First-principles data

AgMnTaS₄ (Imma) / r²SCAN / magnetic moment: 0.00 μB/formula unit
BaSr₄Au₂O₈ (I4/mmm) / r²SCAN / net moment per formula unit: 0.00 μB
ScCo₂Al (P4/mmm) / r²SCAN / magnetic moment: 0.00 μB per formula unit
Sr₃In (P6₃/m) / r²SCAN / total magnetic moment per formula unit: 0.00 μB
NdC₄SeBr (Pm) / r²SCAN+rVV10 (remark: 4f moments left out) / total spin moment: 0.00 μB/formula unit
RuAt2 (Fd-3m) / r²SCAN / net moment per formula unit: 0.00 μB
C2H7Cl2MnNO2 (C2/c) / r²SCAN+U+rVV10 / magnetic moment: 0.00 μB per formula unit
Nb₄ZnGe₃ (I4/mcm) / r²SCAN / total magnetic moment per formula unit: 0.00 μB
Nb2WReSe8 (Pmm2) / rVV10 / magnetic moment: 0.14 μB/formula unit
PrEuTiO₄ (P1̄) / r²SCAN+U (remark: 4f moments left out) / total spin moment per formula unit: 8.00 μB
lead cobalt tungstate (Pb₂CoWO₆) (C2/m) / r²SCAN / magnetic moment per formula unit: 0.00 μB
CeOs2Si2 (I4/mmm) / r²SCAN / magnetic moment: 0.99 μB per formula unit
PdSn (P6₃/mmc) / r²SCAN / net magnetic moment: 0.00 μB per formula unit
SnMoO₄ (I4₁md) / r²SCAN+U / magnetic moment per formula unit: 2.00 μB
Na2Cr2B2O7 (P21/m) / PBE+U (remark: another spin order may be lower) / magnetic moment: 6.01 μB per formula unit
NiSnF₆ (R3̄) / r²SCAN-L (remark: other calculations of this phase find no net moment) / total spin moment per formula unit: 2.0 μB
Ni3Au (I4/mmm) / HSE (remark: doubtful: the run may have ended in a false, metastable or unconverged electronic or spin state; another spin order may be lower) / magnetic moment per formula unit: 2.65 μB
Ba3Fe2RhO9 (P-3m1) / r²SCAN+U / magnetic moment per formula unit: 0.00 μB
dibromodichlorosilane (SiBr₂Cl₂) (P2₁/c) / r²SCAN+rVV10 / total magnetic moment per formula unit: 0.00 μB
1T-TiTe2 (P-3m1) / revPBE (remark: it relaxed far from the starting structure) / net magnetic moment per formula unit: 0.00 μB
Mg₄P₂Te (R3̄m) / HSE / net magnetic moment per formula unit: 0.00 μB
K₃SiTe₃ (C2/m) / r²SCAN / net magnetic moment: 0.00 μB per formula unit
Be₂AsN₃ (Cmc2₁) / r²SCANh / total magnetic moment: 0.00 μB/formula unit
Ni3Pd (P-6m2) / GGA-PBEsol (remark: another spin order may be lower) / magnetic moment: 2.48 μB/formula unit